crystal, symmetry, case, functional, remark, result, experiment
Fm-3m CsH(100) with an I4/mmm K₂MgH₄(001) overlayer, -, -, r2SCAN+rVV10 with HSE06 band edges, -, VBO (K₂MgH₄ relative to CsH) -0.28 eV; CBO (K₂MgH₄ relative to CsH) 1.10 eV, -
Tl₂CrCl₆, Fm-3m, -, HSE06, -, calculated single-spin-channel band gap 4.67 eV, -
Ca₂AgAu₆, P-3m1, -, r²SCAN, -, ε2^inter(3 eV) 6.8; ε2^inter(5 eV) 5.3, -
Fm-3m LaSe(100)/P6₃/mmc Mo₂GaC(0001), -, -, r2SCAN+rVV10, -, ideal work of separation (W_sep) 2.25 J/m2; closest atomic contact across the interface 2.65 Å; contact potential -2.52 eV, -
Ti9Mn9Al2, P42/m, -, PBEsol, -, G-modulus 66 GPa; modulus of elasticity 177 GPa, -
Rb₂Y₂TeSe₃, P3m1, -, r2SCAN+rVV10 shifted to the HSE06 gap, -, "refractive index n (λ → ∞) 2.32; high-frequency dielectric constant 5.38; refractive index at 589 nm 2.50; zero-frequency electronic birefringence Δn(0) 0.107; 589 nm birefringence 0.174; E_onset (direct absorption, α = 1/μm) 2.91 eV", -
Ba₃Al₃As₅, R-3c, "C substituting for As (CAs), Wyckoff site 36f, x = 0.06, y = 0.2, z = 0.31, optimal growth conditions for forming this defect", r2SCAN+rVV10 with HSE06 band edges, further charges may be stable, charge-state 0 formation energy (EF at the VB maximum) 2.31 eV; charge-state -1 formation energy (EF at the VB maximum) 2.64 eV, -
TlAgZnF6, P-31c, -, r²SCAN, -, "single-axis rms displacement u_rms (Tl, 0 K) 0.039 Å; single-axis rms displacement u_rms (Ag, 0 K) 0.048 Å; single-axis rms displacement u_rms (Zn, 0 K) 0.048 Å; single-axis rms displacement u_rms (F, 0 K) 0.072 Å", -
RbNa₂Si₁₇, Fd-3m, -, r²SCAN, -, "unscreened plasma energy of the conduction electrons 2.38 eV; energy of the lowest plasmon mode 15.66 eV; solar absorptance αs (opaque) 61 %; visible light transmittance of a 10 nm film 65 %; mean ε2 over 800–2500 nm (interband only, no Drude term) 13", -
P4/nmm LaOCl(001)/P4/nmm CaHI(001), -, -, r2SCAN+rVV10, -, ideal work of separation (W_sep) 0.338 J/m2; closest atomic contact across the interface 3.79 Å; potential step due to the interface dipole 0.259 eV, -
Cs₂NaIrCl₆, Fm-3m, -, HSE06, -, calculated density 4.104 g/cm³; average nearest-neighbour interatomic distance 2.674 Å; lattice constant a 10.39 Å; average of the 6 shortest interatomic distances from the Na site 2.833 Å, -
TlVI₄, P-1, -, HSE06, -, calculated E_gap 0.9 eV, -
Co3NCl2I, Pm, -, LDA, doubtful: it includes the strain energy of another functional's geometry, E_form -0.3 eV per atom, -
Rh5In6, Immm, -, r²SCAN, -, plasma frequency ωp 3.89 eV; rms Fermi velocity ⟨v_F²⟩^(1/2) 5.20 ×10⁵ m/s; bulk resistivity × electron mean free path 18.9 ×10⁻¹⁶ Ω m²; minimum plasma frequency 3.21 eV; largest principal value of ωp 4.93 eV; resistivity × MFP along the best axis 11.3 ×10⁻¹⁶ Ω m², -
La2Pt4Al3Si, P-4m2, -, r²SCAN, -, CIE L* 75; a* value 3; b* 0.00; colour coordinate C* (CIELAB) 3, -
P2₁/m MoTe₂(001)/Fm-3m MgO(100), -, -, r2SCAN+rVV10, -, closest atomic contact across the interface 3.16 Å; potential step due to the interface dipole 0.107 eV, -
MgGeN₂(010) slab, P2₁/c, 9.8 Å slab, LDA, -, conduction band minimum below the vacuum level 3.6 eV, -
Nb3Co3Cu4, P3m1, -, PET-OMat-S (machine-learned potential), -, volume 14 Å³ per atom, -
KNa(SH)₂, C2/m, -, r2SCAN+rVV10, -, volume 19 Å³ per atom, -
zinc-blende CdTe, -, Cl substituting for Te next to In substituting for Cd (ClTe–InCd), HSE06, shallow levels aren't counted, highest stable q 2 e; lowest stable charge state 0 e, -
BaSiO₃, C2/c, -, r²SCAN, -, E_form -3.2 eV per atom, "BaSiO3 (amorphous): formation enthalpy -376 kcal/mol (298 K, glassy)"
monoclinic As2Se3, P21/c, "Se on As's site, site 4e at 0.37 0.2 0.76", DD-RSH-CAM, -, no-phonon line energy for hole trapping by the defect in charge state -1 1.14 eV; Franck–Condon shift for hole capture at charge -1 0.46 eV; average phonon energy for hole capture in charge state -1 14 meV; lower bound on the electron–phonon coupling strength (Huang–Rhys S) for hole capture at defect charge -1 33.9; classical activation barrier to radiationless hole capture at a centre of charge -1 0.24 eV; luminescence band maximum for radiative capture of a hole by the defect with charge -1 0.67 eV, -
Cs₂NaSbO₄, I-4, at a pressure of 1 GPa, HSE06, -, calculated direct band gap 4.582 eV, -
BaPr₂CuO₅, P4/mbm, -, HSE06, 4f moments left out, largest unsigned sphere-projected magnetic moment among copper sites 0.69 μB, -
CaMn₂Bi₂(010) slab, P2₁/m, 4.0 Å slab, PBEsol+SOC, not the ground state, surface energy σ 0.8 J/m2, -
Rb₂NaIrCl₆(11-20) slab, P-3m1, 10.5 Å slab, HSE06, -, VBM depth below vacuum 6.3 eV, -
Fm-3m Co(110)/Cmcm La₃TaO₇(110), -, -, r2SCAN+rVV10, this method failed a lab check: work of separation, ideal work of separation (W_sep) 1.72 J/m2, -
Sc₃Zr₂N₄, R-3m, -, r²SCAN, -, total magnetic moment per atom 0.0 μ_B/atom, -
LiSrP, P6₃/mmc, in the unit cell of LiBaP, HSE06, -, calculated direct band gap 1.644 eV, -
beta-GeS₂, -, geometry from r2SCAN plus rVV10 nonlocal correlation, TASK, -, calculated Eg^dir 3.33 eV, -
C₂H₁₀N₂Nd₂O₁₆S₄, P-1, -, HSE06, -, high-frequency dielectric constant 2.61; refraction index 1.62; birefringence magnitude 0.062; normal-incidence reflectance below the band gap 0.055; electronic polarizability 30.7 Å³ per formula unit, -
I4/mmm TiH2(101) on Fm-3m LaS(100), -, -, r2SCAN+rVV10, -, ideal work of separation (W_sep) 1.14 J/m2; closest atomic contact across the interface 2.36 Å; contact potential 2.04 eV, -